Simulation summary

Within r2SCAN with HSE06's shift, amorphous Se₀.₆₂Te₀.₂₈Ge₀.₁ (remark: a learned potential made the glass; this method failed a lab check: Tauc gap, between like materials) is found to have a calculated Tauc gap of 1.012 eV.